Computed values

PBEsol run on ThZr2O6 [P-31m] finished: volume of the unit cell = 126.6 Å³, number of atoms in the cell = 9
rev-vdW-DF2 run on Hf2TaS2Se4 [Cm] finished: volume of the unit cell = 411.1 Å³, number of formula units Z = 2
r²SCAN+U run on Mn2Ge3O8 [C2/m] finished: cell volume V = 279.0 Å³, number of atoms in the cell = 26, volume per atom = 10.73 Å³
r²SCAN run on Au6Zn2Sn [C2/m] finished: unit cell volume (Z = 2) = 328.3 Å³, volume per atom = 18.24 Å³